Simulation summary

- KScCr$_{2}$O$_{8}$ (potassium scandium chromium oxide) (P$\bar{3}$m1): r2SCAN energy separation ΔE to the next valence band 0.09 eV